At the r2SCAN+rVV10 level, Cs3TaCl7 in P4/mbm shows a saturation magnetic polarisation J_s of 0.033 T.
At the r2SCAN+rVV10 shifted to the HSE06 gap level, SrMgSbBr in R-3m shows a refractive index perpendicular to the c axis at 589 nm of 2.82 and an index of refraction for c-polarized light (589 nm) of 2.68.